{"formula": "As1 Cs1 Se2", "sg": "Pbca", "case": "native As interstitial (As_{i})", "xc": "r2SCAN+rVV10 with HSE06 band edges", "remark": "further charges may be stable; From another starting structure this defect rearranged the whole cell, so a lower form exists, its energies are upper limits, and its levels may be wrong", "transition level above valence band (+1/-1) [eV]": 0.81, "transition level below conduction band (+1/-1) [eV]": 1.19}
{"formula": "Ca2 O10 Si2 Sn1 Ti1", "sg": "P-1", "case": "vacant O site (VO), Wyckoff 2i, at 0.27 0.39 0.6 in direct coordinates", "xc": "r2SCAN with HSE06 band edges", "remark": "further charges may be stable", "transition level above valence band (+2/0) [eV]": 3.60, "transition level below conduction band (+2/0) [eV]": 1.45}
{"formula": "CsTmZnTe3", "sg": "Cmcm", "case": "Te vacancy, site 8f at 0 0.38 0.55", "xc": "DD-RSH-CAM", "remark": "further charges may be stable; 4f levels left out", "transition level above valence band (+2/0) [eV]": 1.02, "transition level below conduction band (+2/0) [eV]": 1.44}
{"formula": "calcium indium phosphide Ca3InP3", "sg": "Pnma", "case": "substitutional C impurity at the P site (CP), 4c lattice site at (0.05, 0.25, 0.37) in reduced coordinates", "xc": "r2SCAN with HSE06 band edges", "remark": "further charges may be stable", "transition level above valence band (0/-1) [eV]": 0.08, "transition level below conduction band (0/-1) [eV]": 1.59}
{"formula": "HfSiO4", "sg": "I41/amd", "case": "P on Si's site next to interstitial H", "xc": "DFT-HSE06", "remark": "some electrons of P_Si–H_i(-4) may be the host's own; the host may rearrange around P_Si–H_i(-6); some electrons of P_Si–H_i(-6) may be the host's own; P_Si–H_i(-6) may not be converged", "transition level above valence band (-4/-6) [eV]": 6.90, "transition level below conduction band (-4/-6) [eV]": 0.34}
{"formula": "a-Sn33.33O66.67", "case": "substitutional P impurity at the Sn site (PSn), avg. over sites", "xc": "DFT-HSE06", "remark": "this method failed its lab check; a learned potential made the glass; only 2 of 6 sites gave a value", "transition level above valence band (+1/0) [eV]": 2.86, "transition level below conduction band (+1/0) [eV]": -0.48, "transition level above valence band (0/-1) [eV]": 2.60, "transition level below conduction band (0/-1) [eV]": -0.22, "transition level above valence band (+1/-1) [eV]": 2.73, "transition level below conduction band (+1/-1) [eV]": -0.35}
{"formula": "P10 Si7 Sr1", "sg": "P1", "case": "vacant Sr site (VSr)", "xc": "r2SCAN with HSE06 band edges", "remark": "further charges may be stable", "transition level above valence band (-1/-2) [eV]": 0.75, "transition level below conduction band (-1/-2) [eV]": 0.61}
{"formula": "orthorhombic perovskite barium metatitanate", "case": "interstitial H atom (H_{i})", "xc": "r2SCAN with HSE06 band edges", "remark": "further charges may be stable; By its imaginary polar vibration the perfect crystal would distort at 0 K, and these numbers are for the undistorted form", "transition level above valence band (+1/0) [eV]": 3.50}
{"formula": "zinc-blende GaAs", "sg": "F-43m", "case": "As on Ga's site next to As on Ga's site", "xc": "DFT-r2SCAN", "transition level above valence band (+3/+2) [eV]": -0.14}
{"formula": "cesium erbium zinc selenide CsErZnSe3", "sg": "Cmcm", "case": "vacant Se site (VSe), frac. coords [0, 0.38, 0.56], Wyckoff symbol 8f", "xc": "DD-RSH-CAM", "remark": "further charges may be stable; 4f levels left out", "transition level above valence band (+2/+1) [eV]": 1.69, "transition level below conduction band (+2/+1) [eV]": 1.96, "transition level above valence band (+1/0) [eV]": 1.82, "transition level below conduction band (+1/0) [eV]": 1.83}
{"formula": "B1 Ba3 O3 P1", "sg": "P63/mmc", "case": "vacant P site (VP)", "xc": "r2SCAN with HSE06 band edges", "remark": "further charges may be stable", "transition level above valence band (+2/+1) [eV]": 0.89, "transition level below conduction band (+2/+1) [eV]": 1.38}
{"formula": "Cs5Nb2S4Cl9", "sg": "Immm", "case": "Se on Cl's site, site 8l at 0 0.25 0.13", "xc": "DD-RSH-CAM", "remark": "further charges may be stable", "transition level above valence band (0/-1) [eV]": 2.08, "transition level below conduction band (0/-1) [eV]": 2.07}
{"formula": "Li3NbO4 (trilithium niobate)", "sg": "P2/c", "case": "Nb-on-Li antisite defect (NbLi), 2e site (0, 0.09, 0.25)", "xc": "DFT-HSE06", "transition level above valence band (+4/+3) [eV]": 3.22, "transition level above valence band (+3/+2) [eV]": 3.24, "transition level below conduction band (+3/+2) [eV]": 2.24, "transition level above valence band (+2/+1) [eV]": 3.73, "transition level below conduction band (+2/+1) [eV]": 1.74}
{"formula": "ferroelectric orthorhombic hafnium(IV) oxide", "case": "substitutional Ir impurity at the Hf site (IrHf)", "xc": "DFT-HSE06", "transition level above valence band (0/-1) [eV]": 2.52, "transition level below conduction band (0/-1) [eV]": 3.56, "transition level above valence band (-1/-3) [eV]": 4.11, "transition level below conduction band (-1/-3) [eV]": 1.98}
{"formula": "Cu2WO4", "sg": "P-1", "case": "interstitial Cu", "xc": "DD-RSH-CAM", "transition level above valence band (+1/0) [eV]": 2.19, "transition level below conduction band (+1/0) [eV]": 1.05}
{"formula": "a-Zr33.33O66.67", "case": "substitutional Sn impurity at the Zr site (SnZr), avg. over sites", "xc": "DFT-r2SCAN", "remark": "the same calculation in HSE06 failed its lab check; a learned potential made the glass", "transition level above valence band (+1/0) [eV]": 0.19, "transition level above valence band (0/-1) [eV]": 3.56, "transition level above valence band (-1/-2) [eV]": 2.45, "transition level above valence band (0/-2) [eV]": 3.00}
{"formula": "amorphous Si2N2O", "case": "interstitial Na, mean over sites", "xc": "DFT-HSE06", "remark": "this method failed its lab check in oxides; a learned potential made the glass; the carrier often lies away from the defect", "transition level above valence band (+1/0) [eV]": 3.56, "transition level below conduction band (+1/0) [eV]": 1.12}
{"formula": "Ca3N2", "sg": "R-3c", "case": "Si on N's site", "xc": "r2SCAN with HSE06 band edges", "transition level above valence band (0/-1) [eV]": 1.19, "transition level below conduction band (0/-1) [eV]": 0.53}
{"formula": "DyPSe3S", "sg": "P-1", "case": "F on Se's site, site 2i at 0.07 0.04 0.73", "xc": "DFT-HSE06", "remark": "4f levels left out", "transition level above valence band (+1/0) [eV]": 0.83, "transition level below conduction band (+1/0) [eV]": 1.29, "transition level above valence band (0/-1) [eV]": 1.21, "transition level below conduction band (0/-1) [eV]": 0.91}
{"formula": "spinel trisilicon tetranitride", "case": "native N interstitial (N_{i})", "xc": "r2SCAN with HSE06 band edges", "remark": "further charges may be stable", "transition level above valence band (+3/+1) [eV]": 1.46, "transition level below conduction band (+3/+1) [eV]": 3.29, "transition level above valence band (+1/0) [eV]": 1.92, "transition level below conduction band (+1/0) [eV]": 2.83, "transition level above valence band (0/-1) [eV]": 2.61, "transition level below conduction band (0/-1) [eV]": 2.14}
{"formula": "HfZrO4 (hafnium zirconate)", "sg": "Pc", "case": "substitutional Ti impurity at the Hf site neighboring a substitutional Al impurity at the Hf site (TiHf–AlHf), compositionally ordered alloy", "xc": "DFT-HSE06", "remark": "Al_Hf–Ti_Hf can rearrange into a lower defect", "transition level above valence band (0/-1) [eV]": 1.06, "transition level below conduction band (0/-1) [eV]": 4.52, "transition level above valence band (-1/-2) [eV]": 3.92, "transition level below conduction band (-1/-2) [eV]": 1.66, "transition level above valence band (-2/-3) [eV]": 5.21, "transition level below conduction band (-2/-3) [eV]": 0.37}
{"formula": "CdSnAsP", "sg": "I212121", "case": "In on Cd's site", "xc": "r2SCAN+rVV10 with HSE06 band edges", "transition level above valence band (+1/0) [eV]": 0.74, "transition level below conduction band (+1/0) [eV]": 0.01}
{"formula": "SrSnS3", "sg": "Pnma", "case": "interstitial S", "xc": "r2SCAN with HSE06 band edges", "transition level above valence band (+2/0) [eV]": 0.60, "transition level below conduction band (+2/0) [eV]": 1.01}
{"formula": "Ba1 Cu2 Ge1 S4", "sg": "P3121", "case": "substitutional Al impurity at the Ge site (AlGe)", "xc": "r2SCAN with HSE06 band edges", "transition level above valence band (0/-1) [eV]": 0.10, "transition level below conduction band (0/-1) [eV]": 2.29}